crystal	space group	system	functional	remark	result	experiment
GaAlSeS	P3m1	sheet, 4 layers	rVV10	-	energy of cleavage 0.35 J m⁻²	-
ZrNbFe2P2	Pmn21, #31	under +4.5% shear between [001] and [010]	PBEsol+DMFT	-	maximum PM-phase persistent d-shell moment 0.245 μB; max. instantaneous d moment 1.716 μB; quasiparticle mass renormalization 1.303	-
LiBa2OsO6	Fm-3m	-	r²SCAN	-	percentage of the positive CTE contribution offset by negative-Grüneisen modes at room temperature (r2SCAN) 0.00 %; direction-averaged CLTE at room temperature (full QHA with r2SCAN) 23.4 ppm/°C	-
Y3AlO6	Cmc21	interstitial Al	r²SCAN with HSE06 band edges	further charges may be stable	unpaired-spin count for q = +3 0.00; unpaired-spin count for q = +1 0.00; unpaired-spin count for q = 0 1; unpaired-spin count for q = -1 0.00	-
CaCr2O7	P21	-	HSE	-	calculated E_g (direct) 3.74 eV; calculated band gap with SOC 3.71 eV	-
La2ZrFe9	R-3m	-	r²SCAN	-	maximum ρλ over the transport axes 22.7 ×10⁻¹⁶ Ω m²; spin polarisation of the current 13 %	-
BaMgIrAl2	P4/mmm, #123	-	r²SCAN	-	real part of the relative permittivity at 633 nm 14; imaginary part of the dielectric function at 633 nm 12	-
YRhTe	F-43m	holes	HSE06 + SOC	-	max. power factor/τ (Seebeck magnitude ≥ 100 μV/K, T = 300 K) 4.2 ×10¹⁰ W/(m K² s); max. power factor/τ (Seebeck magnitude ≥ 100 μV/K, T = 600 K) 14 ×10¹⁰ W/(m K² s); max. power factor/τ (Seebeck magnitude ≥ 100 μV/K, T = 900 K) 33 ×10¹⁰ W/(m K² s)	-
MoPt2-type VPt2	Immm	(110) surface	r²SCAN	-	WF 5.01 eV	-
PrSn2	Cmmm	(001) surface, ending in 3 Sn over Pr2Sn and, on the other side, ending in Pr2Sn over 3 Sn	r²SCAN	-	mean specific surface energy 1.06 J m⁻²; isotropic part of the mean tensile surface stress 0.8 N/m	-
Ca3Cu2Al7	R-3m, #166	-	r²SCAN	-	mean E_vac for a set of vacancies 1.18 eV	-
GaAlGe	F-43m, #216	-	r²SCAN	-	ε_2^inter(0.5 eV) 704; ε_2^inter(0.75 eV) 168; ε_2^inter(1 eV) 61; ε_2^inter(1.25 eV) 35; ε_2^inter(1.5 eV) 29; ε_2^inter(2 eV) 17	-
film of YPd3(110) on CaMg2Bi2(0001)	-	-	r²SCAN+rVV10	-	minimum atom–atom distance between film and substrate 2.61 Å	-
BaYGa3O7	Cmm2, #35	-	HSE	-	calculated bandgap energy 5.04 eV	-
antimonselite (Sb2Se3)	-	-	HSE06+D3	-	Debye temperature 202 K	Debye temperature 240 K (80 K)
RbNa2SbO4	I-42m, #121	+2% biaxial strain parallel to (001)	r²SCAN	without LO-TO splitting	top zone-centre optical mode 710 1/cm	-
La2IrPt3As4	P-4m2, #115	-	r²SCAN	-	magnetization 0.025 T; spin polarization P at the Fermi energy -6 %	-
Ca4SnTe5	R-3m	-	r²SCAN+rVV10	-	net magnetization 0.00 μB/atom	-
SrPbGeO4	P212121, #19	-	r²SCAN	signs depend on the cell's orientation	second-harmonic generation coefficient d14 -1.57 pm/V	-
TaTi4W5	P4/mmm, #123	-	GGA-PBEsol	without LO-TO splitting	top zone-centre optical mode 277 1/cm	-
Gd3Y5O12	P1, #1	-	r²SCAN shifted to the HSE06 gap	-	n(0) 1.91; high-frequency dielectric constant 3.65; index of refraction at 589 nm 1.94; long-wavelength refractive-index anisotropy 0.000; birefringence at 589 nm 0.000; Abbe no. 43	-
wurtzite AlN	-	Zn-Zr pair (Zn_Al–Zr_Al)	HSE	at or just beyond a band edge in HSE06	(1-/2-) charge transition level above the VBM 5.90 eV; (1-/2-) charge transition level below the CBM -0.30 eV	-
Y3TaO7	Cmcm, #63	O vacancy (V_O), 16h position, fractional coordinates 0.2, 0.38, 0.53, optimal growth conditions for forming this defect	r²SCAN with HSE06 band edges	The perfect crystal gains by a distortion that a defect or a carrier set off in another calculation, so it is probably unstable at 0 K, and these numbers are for the undistorted form	defect formation energy at mid-gap -1.35 eV	-
AlAsSb (56.25% Sb)/Al0.375Ga0.625As0.4375Sb0.5625 interface, (001) orientation, at the in-plane lattice constant of InP	-	-	HSE06 + SOC	-	CBO (Al0.375Ga0.625As0.4375Sb0.5625 − AlAs0.4375Sb0.5625) 0.019 eV; VBO (AlAs0.4375Sb0.5625 − Al0.375Ga0.625As0.4375Sb0.5625) -0.286 eV; calculated band gap E_g of AlAs0.4375Sb0.5625 1.480 eV; calculated band gap E_g of Al0.375Ga0.625As0.4375Sb0.5625 1.213 eV	-
LaSi deposited on Si(110), with N segregation	-	-	r²SCAN with HSE06 band edges	this method failed its lab check	φ_Bn 0.58 eV; φ_Bp 0.54 eV	-
inverse spinel MgGa2O4	P4122, #91	-	r²SCAN	-	n (E ⊥ c) 1.887; refractive index for light polarized along the c axis 1.887	MgGa2O4 (spinel, Fd-3m): refractive index 2 (single crystal, at 300 nm, ellipsometry), refractive index 1.869 (single crystal, at 800 nm, ellipsometry)
La3Rh2In3	P-1	-	r²SCAN	-	electronic DOS in a window of about ±0.4 eV centered on the Fermi energy 0.515 states/eV per atom	-
C13H9IN2O6	P-1	-	r²SCAN + SOC	-	r²SCAN energy gap with spin-orbit interaction 2.16 eV	-
AgAuTeSe3	P21/m, #11	Au vacancy (V_Au)	HSE	-	(1+/0) charge transition level above the VBM 0.20 eV; (1+/0) charge transition level below the CBM 0.02 eV	-
La2Fe11Ir6	R-3m	-	r²SCAN	-	atomic volume 15.6 Å³/atom	-
Ag3IrI2Cl6	C2/m	-	r²SCAN+rVV10	-	real part of the relative permittivity at 633 nm 2.3; imaginary part of the dielectric function at 633 nm 1.4	-
Cd2MgS2Te	P3m1, #156	-	GGA-PBEsol	-	polycrystalline shear modulus in the Voigt-Reuss-Hill approximation 15.57 GPa; isotropic Young's modulus in the Voigt–Reuss–Hill (VRH) scheme 42.35 GPa; elastic tensor component C11 77.45 GPa; elastic tensor component C12 39.25 GPa; elastic tensor component C13 34.51 GPa; elastic tensor component C33 82.53 GPa	-